First-principles data

At the DFT (r2SCAN) level, PdCu2Au9 in P4/mmm shows a unit cell volume (Z = 1) of 196.4 Å³.

At the DFT (r2SCAN) level, V4C2PS in P-6m2 shows a unit cell volume of 88.90 Å³, a number of formula units Z of 1 and a volume per atom of 11.11 Å³.

According to optB88-vdW, ilmenite sodium metaniobate has a cell volume (hexagonal axes) of 390.5 Å³ and a number of atoms in the cell of 30.

According to DFT (r2SCAN), V6Pb2O in P-3m1 has a conventional cell volume of 131.6 Å³ and a number of formula units Z of 1.

According to PET-OMat-S (machine-learned potential), Sc2SbTe in R3m has a unit cell volume (hexagonal axes, Z = 3) of 311.0 Å³.

According to DFT (PBEsol), Mg5Pt6Al in Immm has a volume of the unit cell of 362.3 Å³, a number of formula units Z of 2 and a volume per atom of 15.10 Å³.

At the HISS level, CdSiGeO5 in C2/c shows a volume of the conventional unit cell (Z = 4) of 334.0 Å³.

At the r2SCAN+U level, Li2BaMnV2O8 in P-3 shows a volume of the conventional unit cell of 174.6 Å³ and a number of formula units Z of 1.

According to PET-OMat-S (machine-learned potential), Ni3Cu3Si2 in Pmm2 has a conventional cell volume of 90.16 Å³, a number of formula units Z of 1 and a volume per atom of 11.27 Å³.

At the DFT (r2SCAN) level, PrMg2Ni in Cmcm shows a volume of the unit cell of 350.2 Å³ and a number of atoms in the cell of 16.

According to hybrid DFT (HSE06), NaBrF6 in R-3m has a volume of the conventional unit cell (hexagonal axes) of 380.2 Å³ and a number of atoms in the cell of 24.

According to DFT (PBE), Cs2NiSb2 in Cmcm has a unit cell volume of 774.8 Å³ and a number of atoms in the cell of 20.

According to GFN1-xTB (tight binding), SnSi5C6 in P3m1 has a cell volume of 139.0 Å³ and a number of formula units Z of 1.

According to r2SCAN+rVV10, In3AsS6 in P4_12_12 has a conventional cell volume (Z = 8) of 1897 Å³ and a volume per atom of 23.71 Å³.

At the MACE-MPA-0 (machine-learned potential) level, BaPtP2 in P2/m shows a unit cell volume of 94.46 Å³, a number of atoms in the cell of 4 and a volume per atom of 23.62 Å³.

At the BEEF-vdW level, Cu2HgIn2S5 in Cm shows a volume of the conventional unit cell of 467.0 Å³ and a number of formula units Z of 2.

According to DFT (r2SCAN), Ba2La2Cu2Ti2O11 in P4/mmm has a volume of the conventional unit cell of 245.1 Å³ and a number of atoms in the cell of 19.

At the DFT (PBEsol) level, PtLiAgH2 in C2/c shows a unit cell volume (Z = 4) of 214.1 Å³.

According to DFT (r2SCAN), Y5N4 in P-1 has a unit cell volume of 298.8 Å³ and a number of atoms in the cell of 18.

According to PET-OMat-S+D3(BJ) (machine-learned potential), ordered Na0.75Li0.25Ge in Pnma has a volume of the unit cell (32 atoms) of 717.5 Å³ and a volume per atom of 22.42 Å³.

According to DFT (PBEsol), Ba2YInTe5 in Cmc2_1 has a volume of the unit cell (Z = 4) of 1257 Å³.

According to CHGNet 0.3.0 (machine-learned potential), tetragonal bismuth iron oxide (remark: not the ground state) has a unit cell volume of 69.36 Å³ and a number of atoms in the cell of 5.

According to DFT (r2SCAN), Ta3TiC4 in Pmmm has a volume of the conventional unit cell (Z = 1) of 87.08 Å³.

At the r2SCAN+rVV10 level, Mg2ZnO3 in Imm2 shows a unit cell volume of 140.9 Å³, a number of atoms in the cell of 12 and a volume per atom of 11.74 Å³.

According to DFT (PBEsol), PdSn2 in Fm-3m has a volume of the conventional unit cell (Z = 4) of 267.5 Å³.

According to EAM (force field), NiAg in I41/amd has a volume of the conventional unit cell of 116.3 Å³ and a number of atoms in the cell of 8.

According to DFT (r2SCAN), Ca3Cu2Zn2Si4 in Immm has a unit cell volume of 412.1 Å³ and a number of atoms in the cell of 22.

According to optB88-vdW, Ag2PdO2 in Immm has a cell volume of 139.5 Å³, a number of formula units Z of 2 and a volume per atom of 13.95 Å³.

According to MACE-MPA-0 (machine-learned potential), BaIrGaO6 in P312 has a cell volume (Z = 1) of 140.0 Å³.

According to PET-OMAD-S (machine-learned potential), Sr2Ca2Mg in I4/mmm has a volume of the unit cell (10 atoms) of 407.1 Å³.

At the DFT (PBE) level, LaInSb in I4_1md shows a unit cell volume (12 atoms) of 379.1 Å³.

At the r2SCAN+U level, Ba2CaLaFe4O10 in Pmmm shows a cell volume of 237.6 Å³ and a number of atoms in the cell of 18.